Ni by PBE → unit cell volume (4 atoms) 43.50 Å³, volume per atom 10.88 Å³
CSi5 (Imm2) by PBEsol → cell volume V (Z = 2) 195.2 Å³
Y8HfN8F2 (R-3m) by r2SCAN+rVV10 → unit cell volume (hexagonal axes) 797.4 Å³, number of atoms in the cell 57, volume per atom 13.99 Å³
LiPdH3 (Pm-3m) by r²SCAN → unit cell volume 42.15 Å³, number of atoms in the cell 5, volume per atom 8.430 Å³
InAl3Sb3As (R3m) by r²SCAN → unit cell volume (hexagonal axes, 24 atoms) 698.5 Å³
BiSbTe3 (P2/m) by PET-OMAD-S+D3(BJ) (machine-learned potential) → unit cell volume 305.9 Å³, number of atoms in the cell 10, volume per atom 30.59 Å³
SnSiO4 (Cc) by PET-OMAD-S (machine-learned potential) → unit cell volume (24 atoms) 412.4 Å³
Cr3Si-type Mo3Sn by r²SCAN → unit-cell volume (8 atoms) 132.1 Å³
Mn24Co5 (P1) by r²SCAN → cell volume V 387.4 Å³, number of formula units Z 1
V3C (Pmmn) by PBEsol → unit cell volume (Z = 2) 90.98 Å³
Mg3CoPd2Sn3 (P-62m) by r²SCAN → cell volume (Z = 1) 162.4 Å³
Th2Rh2Pb (P4/mbm) by r²SCAN → unit cell volume 233.1 Å³, number of formula units Z 2
Co3GeSi2 (Cmmm) by PBEsol → cell volume (Z = 2) 132.5 Å³
WRu3 (P-6m2) by r²SCAN → volume of the unit cell 56.52 Å³, number of atoms in the cell 4, volume per atom 14.13 Å³
BaRh2Sn (P6_3/mmc) by r²SCAN → volume of the unit cell (8 atoms) 202.6 Å³, volume per atom 25.33 Å³
Ca3Sn2PbTe6 (C2/m) by N12 → cell volume V 767.4 Å³, number of formula units Z 2
cubic Laves phase CaPt2 by SCAN → cell volume V 430.9 Å³, number of atoms in the cell 24
K2SeSO8 (P1) by PBEsol → unit cell volume (12 atoms) 200.6 Å³
NbSe (P-6m2) by SevenNet-l3i5 (machine-learned potential) → volume of the unit cell (Z = 1) 37.28 Å³, volume per atom 18.64 Å³
AgAl (P-3m1) by SCAN → cell volume V 65.65 Å³, number of formula units Z 2
alpha-cristobalite SiO2 by PBE+D3 → cell volume V (12 atoms) 167.2 Å³, volume per atom 13.93 Å³
CaRhGa3 (I4mm) by r²SCAN → cell volume 190.4 Å³, number of atoms in the cell 10, volume per atom 19.04 Å³
Gd12V11O36 (P-1) by r²SCAN → volume of the unit cell (59 atoms) 682.6 Å³
ZnCuAl (Ama2) by PET-MAD-S 1.6 (machine-learned potential) (remark: doubtful: it relaxed to a cell whose proportions differ from the given one's by over 8%) → volume of the unit cell 160.5 Å³, number of atoms in the cell 12